Computed values

When La5Cu3GaSi4BrF (space group R3m, #160) is calculated with r2SCAN+rVV10, the conventional cell volume (hexagonal axes, 45 atoms) is 1002 Å³.
We ran DFT-LDA on Pt3Pd3Ag3In2Ga (space group Cmm2) and found that its conventional cell volume is 373.7 Å³, its number of atoms in the cell is 24 and its volume per atom is 15.57 Å³.
We ran EAM (force field) on Pd2Au (space group I4/mmm, #139) and found that its conventional cell volume is 92.83 Å³ and its number of atoms in the cell is 6.
We ran r2SCAN+rVV10 on silver aluminum sulfide (space group R3m, #160) and found that its conventional cell volume (hexagonal axes, 12 atoms) is 218.6 Å³.
We ran rigid-ion Morse (force field) on SnSiO4 (space group P2) and found that its conventional cell volume is 301.0 Å³ and its number of formula units Z is 3.
We ran HSE06 hybrid DFT on GaHfNbO6 (space group I-4, #82) and found that its conventional cell volume (72 atoms) is 822.2 Å³ and its volume per atom is 11.42 Å³.
When Ti3C2 (space group P-3m1, #164) is calculated with r2SCAN meta-GGA, the conventional cell volume is 60.35 Å³ and the number of formula units Z is 1.
We ran MACE-MPA-0+D3(BJ) (machine-learned potential) on Mo2SSe3 (space group C2/m, #12) and found that its conventional cell volume is 472.3 Å³, its number of formula units Z is 4 and its volume per atom is 19.68 Å³.
We ran PET-OMat-S (machine-learned potential) on zinc-blende CdTe (space group F-43m) and found that its conventional cell volume is 291.0 Å³ and its number of formula units Z is 4.
When TaW6Nb (space group P4/mmm, #123) is calculated with HSE06 hybrid DFT, the conventional cell volume is 129.7 Å³ and the number of atoms in the cell is 8.
When Mo4W5 (space group P-3m1, #164) is calculated with TM, the conventional cell volume (Z = 1) is 141.7 Å³ and the volume per atom is 15.74 Å³.
We ran HSE06 hybrid DFT on Mg3Y4Fe2 (space group P2/m, #10) (remark: doubtful: it relaxed to a cell whose proportions differ from the given one's by over 8%) and found that its conventional cell volume is 229.4 Å³ and its number of atoms in the cell is 9.
When Ti2MoCo6Al3 (space group P4/mmm, #123) is calculated with MACE-MPA-0 (machine-learned potential), the conventional cell volume is 148.9 Å³ and the number of atoms in the cell is 12.
When HfSn5Se12 (space group C2, #5) is calculated with SG4 (remark: doubtful: it relaxed to a cell whose proportions differ from the given one's by over 8%), the conventional cell volume is 1294 Å³, the number of atoms in the cell is 36 and the volume per atom is 35.95 Å³.
When BaSm2ZnO5 (space group Pnma, #62) is calculated with revPBE+D3, the conventional cell volume (36 atoms) is 527.4 Å³ and the volume per atom is 14.65 Å³.
When TiWInC (space group P-6m2, #187) is calculated with vdW-DF3-opt2, the conventional cell volume (8 atoms) is 116.2 Å³.
When Sn2GeO6 (space group P-31m) is calculated with r2SCAN+rVV10, the conventional cell volume (Z = 1) is 96.48 Å³ and the volume per atom is 10.72 Å³.
When Ca3GeSi2O9 (space group P-1) is calculated with HSE06 hybrid DFT, the conventional cell volume (Z = 2) is 411.9 Å³ and the volume per atom is 13.73 Å³.
We ran PET-OMat-S (machine-learned potential) on BaMgAgN (space group F-43m, #216) and found that its conventional cell volume is 354.2 Å³ and its number of formula units Z is 4.
When IrNiCu2 (space group Pmm2) is calculated with DFT-LDA, the conventional cell volume (4 atoms) is 46.61 Å³ and the volume per atom is 11.65 Å³.
We ran PET-MAD-S 1.6+D3(BJ) (machine-learned potential) on HgInGaTe4 (space group Ama2) and found that its conventional cell volume is 937.3 Å³ and its number of atoms in the cell is 28.
We ran r2SCAN meta-GGA on Cu2Se3 (space group Pmma, #51) and found that its conventional cell volume is 199.4 Å³ and its number of formula units Z is 2.
When palmierite-type strontium orthovanadate is calculated with rev-vdW-DF2, the conventional cell volume (hexagonal axes, 39 atoms) is 552.2 Å³.
We ran r2SCAN meta-GGA on Li2AuAs (space group P3121, #152) and found that its conventional cell volume is 218.4 Å³ and its number of atoms in the cell is 12.